formula, space group, functional, result
BiCuW2O8, P-1, DFT (r2SCAN), 24 component of the elastic stiffness tensor in Voigt notation 2.2 GPa; 25 component of the elastic stiffness tensor in Voigt notation 9.9 GPa; 26 component of the elastic stiffness tensor in Voigt notation -38.6 GPa; 34 component of the elastic stiffness tensor in Voigt notation 8.5 GPa; 35 component of the elastic stiffness tensor in Voigt notation -13.9 GPa; 36 component of the elastic stiffness tensor in Voigt notation -20.3 GPa
BaCa2MgSi2O8, P-3, DFT (r2SCAN), 15 component of the elastic stiffness tensor in Voigt notation -7.2 GPa
IrCuAu, P4/nmm, DFT (r2SCAN), 11 component of the elastic stiffness tensor in Voigt notation 359 GPa; 12 component of the elastic stiffness tensor in Voigt notation 138 GPa; 13 component of the elastic stiffness tensor in Voigt notation 156 GPa; 33 component of the elastic stiffness tensor in Voigt notation 220 GPa; 44 component of the elastic stiffness tensor in Voigt notation 43.2 GPa; 66 component of the elastic stiffness tensor in Voigt notation 82.4 GPa
C14H20Cl2N2Na2O7S2, C2, r2SCAN+rVV10, 46 component of the elastic stiffness tensor in Voigt notation 0.3 GPa
Mn4As3, "C2/m, No. 12", DFT (r2SCAN), 44 component of the elastic stiffness tensor in Voigt notation 28.5 GPa; 55 component of the elastic stiffness tensor in Voigt notation 41.7 GPa; 66 component of the elastic stiffness tensor in Voigt notation 34.4 GPa; 15 component of the elastic stiffness tensor in Voigt notation -10.2 GPa; 25 component of the elastic stiffness tensor in Voigt notation 3.3 GPa; 35 component of the elastic stiffness tensor in Voigt notation 0.4 GPa
francisite (BiCu3O2(SeO3)2Cl), -, r2SCAN+rVV10, 11 component of the elastic stiffness tensor in Voigt notation 117 GPa; 12 component of the elastic stiffness tensor in Voigt notation 74.5 GPa; 13 component of the elastic stiffness tensor in Voigt notation 39.8 GPa; 22 component of the elastic stiffness tensor in Voigt notation 132 GPa; 23 component of the elastic stiffness tensor in Voigt notation 31.7 GPa; 33 component of the elastic stiffness tensor in Voigt notation 81.6 GPa
Na2AuSb, Cmcm, r2SCAN+rVV10, 44 component of the elastic stiffness tensor in Voigt notation 29.5 GPa; 55 component of the elastic stiffness tensor in Voigt notation 11.6 GPa; 66 component of the elastic stiffness tensor in Voigt notation 8.5 GPa
quadruple perovskite YCu3Fe4O12, "Im-3, No. 204", r2SCAN+U, 11 component of the elastic stiffness tensor in Voigt notation 344 GPa; 12 component of the elastic stiffness tensor in Voigt notation 145 GPa; 44 component of the elastic stiffness tensor in Voigt notation 104 GPa
NiCu, "Pmmn, No. 59", DFT (r2SCAN), 11 component of the elastic stiffness tensor in Voigt notation 306 GPa; 12 component of the elastic stiffness tensor in Voigt notation 114 GPa; 13 component of the elastic stiffness tensor in Voigt notation 159 GPa; 22 component of the elastic stiffness tensor in Voigt notation 345 GPa; 23 component of the elastic stiffness tensor in Voigt notation 116 GPa; 33 component of the elastic stiffness tensor in Voigt notation 288 GPa
Al4SnS7, "Pmn21, No. 31", DFT (r2SCAN), 44 component of the elastic stiffness tensor in Voigt notation 15.7 GPa; 55 component of the elastic stiffness tensor in Voigt notation 21.6 GPa; 66 component of the elastic stiffness tensor in Voigt notation 15.0 GPa
RbHSeO4, "P1, No. 1", DFT (r2SCAN), 44 component of the elastic stiffness tensor in Voigt notation 5.7 GPa; 55 component of the elastic stiffness tensor in Voigt notation 17.5 GPa; 66 component of the elastic stiffness tensor in Voigt notation 6.5 GPa; 14 component of the elastic stiffness tensor in Voigt notation -0.1 GPa; 15 component of the elastic stiffness tensor in Voigt notation -2.1 GPa; 16 component of the elastic stiffness tensor in Voigt notation -0.6 GPa
C18H22N4O4, "P-1, No. 2", r2SCAN+rVV10, 24 component of the elastic stiffness tensor in Voigt notation 23.2 GPa; 25 component of the elastic stiffness tensor in Voigt notation -19.0 GPa; 26 component of the elastic stiffness tensor in Voigt notation -36.1 GPa; 34 component of the elastic stiffness tensor in Voigt notation 3.1 GPa; 35 component of the elastic stiffness tensor in Voigt notation 1.9 GPa; 36 component of the elastic stiffness tensor in Voigt notation -3.5 GPa
Sm3FeAlS7, "P63, No. 173", r2SCAN and PBEsol+U, 11 component of the elastic stiffness tensor in Voigt notation 108 GPa; 12 component of the elastic stiffness tensor in Voigt notation 42.8 GPa; 13 component of the elastic stiffness tensor in Voigt notation 49.4 GPa; 33 component of the elastic stiffness tensor in Voigt notation 95.0 GPa; 44 component of the elastic stiffness tensor in Voigt notation 36.5 GPa
Ba5PbS6, C2/m, r2SCAN+rVV10, 46 component of the elastic stiffness tensor in Voigt notation 13.6 GPa
BaAg3Ga, "Fmm2, No. 42", DFT (r2SCAN), 44 component of the elastic stiffness tensor in Voigt notation 18.9 GPa; 55 component of the elastic stiffness tensor in Voigt notation 19.7 GPa; 66 component of the elastic stiffness tensor in Voigt notation 37.5 GPa
Zr15VO32, "P1, No. 1", r2SCAN+U, 44 component of the elastic stiffness tensor in Voigt notation 82.9 GPa; 55 component of the elastic stiffness tensor in Voigt notation 78.9 GPa; 66 component of the elastic stiffness tensor in Voigt notation 115 GPa; 14 component of the elastic stiffness tensor in Voigt notation -2.8 GPa; 15 component of the elastic stiffness tensor in Voigt notation 6.1 GPa; 16 component of the elastic stiffness tensor in Voigt notation -2.6 GPa
phosphosiderite (FePO4·2H2O), -, r2SCAN+U, 44 component of the elastic stiffness tensor in Voigt notation 26.5 GPa; 55 component of the elastic stiffness tensor in Voigt notation 28.8 GPa; 66 component of the elastic stiffness tensor in Voigt notation 49.0 GPa; 15 component of the elastic stiffness tensor in Voigt notation 17.5 GPa; 25 component of the elastic stiffness tensor in Voigt notation 6.2 GPa; 35 component of the elastic stiffness tensor in Voigt notation 10.0 GPa
C4H12BN, "P-1, No. 2", r2SCAN+rVV10, 44 component of the elastic stiffness tensor in Voigt notation 8.7 GPa; 55 component of the elastic stiffness tensor in Voigt notation 8.1 GPa; 66 component of the elastic stiffness tensor in Voigt notation 4.0 GPa; 14 component of the elastic stiffness tensor in Voigt notation 0.3 GPa; 15 component of the elastic stiffness tensor in Voigt notation -2.7 GPa; 16 component of the elastic stiffness tensor in Voigt notation -1.4 GPa
La2Zn4GaAl3, "P-4m2, No. 115", DFT (r2SCAN), 11 component of the elastic stiffness tensor in Voigt notation 138 GPa; 12 component of the elastic stiffness tensor in Voigt notation 31.8 GPa; 13 component of the elastic stiffness tensor in Voigt notation 59.0 GPa; 33 component of the elastic stiffness tensor in Voigt notation 120 GPa; 44 component of the elastic stiffness tensor in Voigt notation 59.2 GPa; 66 component of the elastic stiffness tensor in Voigt notation 49.3 GPa
C4H12N2O13Sr2, "P-1, No. 2", r2SCAN+rVV10, 45 component of the elastic stiffness tensor in Voigt notation -4.1 GPa; 46 component of the elastic stiffness tensor in Voigt notation 4.9 GPa; 56 component of the elastic stiffness tensor in Voigt notation -3.5 GPa
AuAlTe2, "Cc, No. 9", r2SCAN+rVV10, 46 component of the elastic stiffness tensor in Voigt notation -2.1 GPa
LaTa2O6, C2/m, DFT (r2SCAN), 44 component of the elastic stiffness tensor in Voigt notation 61.3 GPa; 55 component of the elastic stiffness tensor in Voigt notation 68.7 GPa; 66 component of the elastic stiffness tensor in Voigt notation 45.1 GPa; 15 component of the elastic stiffness tensor in Voigt notation 31.8 GPa; 25 component of the elastic stiffness tensor in Voigt notation 19.3 GPa; 35 component of the elastic stiffness tensor in Voigt notation -5.5 GPa
La3Ge5, "Fdd2, No. 43", DFT (r2SCAN), 44 component of the elastic stiffness tensor in Voigt notation 41.3 GPa; 55 component of the elastic stiffness tensor in Voigt notation 39.7 GPa; 66 component of the elastic stiffness tensor in Voigt notation 30.7 GPa
ordered Hf0.75Ti0.25Si, "Pm, No. 6", DFT (r2SCAN), 46 component of the elastic stiffness tensor in Voigt notation -2.1 GPa